Calculated properties

Task: estimate the r2SCAN+rVV10 shifted to the HSE06 gap result for K4Sr2SiP4 in Cc.
Answer: principal refractive index at 589 nm (axis inclined 29° to c) 2.76, n (λ = 589 nm, E at 32° to a) 2.79 and refractive index along the b axis at 589 nm 2.84

Q: What does r2SCAN+rVV10 shifted to the HSE06 gap give for CsAsH in C2/m?
A: The principal refractive index at 589 nm (axis inclined 32° to c) is 2.20, the refractive index along the b axis at 589 nm is 2.37 and the n (λ = 589 nm, E at 28° to a) is 2.58.